In the lab, MnMoO4 (C2/m) shows a heat capacity of 124.1 J/(mol K) (298 K). r²SCAN+U predicts that wolframite-type MnMoO4 (P2/c) has a constant-volume heat capacity (Cv, 50 K) of 15.0 J/(mol K), a constant-volume heat capacity (Cv, 100 K) of 45.6 J/(mol K), a constant-volume heat capacity (Cv, 200 K) of 89.4 J/(mol K), a constant-volume heat capacity (Cv, 298 K) of 112.2 J/(mol K), a constant-volume heat capacity (Cv, 600 K) of 137.4 J/(mol K) and a constant-volume heat capacity (Cv, 1000 K) of 145.2 J/(mol K).